Calculated properties

Task: estimate the HSE12s+SOC result for WCoGe (P63mc).
Answer: DOS within ~0.2 eV of E_F 0.423 states/eV per atom

Q: What does r²SCAN give for Tl₂Ba₂GeSe₅ (P-1)?
A: The V/N is 32.1 A^3/atom.

Q: What does r²SCAN give for Y₃Pt₂AuZn₃ (P-62m)?
A: The electronic DOS at the Fermi energy is 0.65 per eV per atom.

Q: What does HSE give for Sr₂Hf₃O₈ (C2/m)?
A: The calculated minimum direct band gap is 6.15 eV, the calculated fundamental gap including spin–orbit effects is 5.95 eV, the D_calc is 7.05 g/cm^3 and the ΔE vs. competing phases is 46 meV atom⁻¹.

Task: estimate the LDA result for Co2AlSi (Fm-3m) (-0.8% biaxial strain in the (110) plane).
Answer: net magnetization 0.22 Bohr magnetons per atom

Q: What does r2SCAN+rVV10 give for glassy Si₄₃Se₅₇ (at.%) (remark: a learned potential made the glass)?
A: The site-averaged Se Born charge is -1.22 e and the site-averaged Si Born charge is 1.62 e.

Q: What does HSE give for Ca₃As₂P (P-62m) ([0001] axis strained uniaxially by +1.5%)?
A: The minimum optical phonon frequency ω_min at the Γ point (imaginary modes negative) is 90.26 cm-1.

Q: What does r2SCAN with HSE06 band edges give for a missing As atom in BeZnGe₂As₄ (I-42m) (optimal growth conditions for forming the defect) (remark: further charges may be stable)?
A: The defect formation energy E^f for a mid-gap Fermi level is 1.95 eV.

Task: estimate the r²SCAN result for thoreaulite (SnTa₂O₆).
Answer: P_sp 0.0 μC/cm²

Task: estimate the r2SCAN with HSE06 band edges result for substitutional Cl on the O site in CsSi(P₂O₇)F (P2₁) (2a site at (0.3, 0.39, 0.41)) (remark: further charges may be stable).
Answer: (+/-) level relative to the valence band maximum 4.03 eV and (+/-) level's depth below the conduction band minimum 3.24 eV

Q: What does r2SCAN+rVV10 with HSE06 band edges give for antisite S on the Cd sublattice in Cd₄Te₃S (Pmm2) (1a site at (0, 0, 0)) (remark: further charges may be stable)?
A: The (+/0) level relative to the valence band maximum is 0.19 eV, the (+/0) level's depth below the conduction band minimum is 1.16 eV, the (0/2-) level relative to the valence band maximum is 1.06 eV and the (0/2-) level's depth below the conduction band minimum is 0.29 eV.

Q: What does r2SCAN+rVV10 give for C₆H₅BrN₂ (P2₁/c)?
A: The single-crystal elastic constant C44 is 10.0 GPa, the single-crystal elastic constant C55 is 6.5 GPa, the single-crystal elastic constant C66 is 1.1 GPa, the single-crystal elastic constant C15 is -0.5 GPa, the single-crystal elastic constant C25 is 1.3 GPa and the single-crystal elastic constant C35 is 9.8 GPa.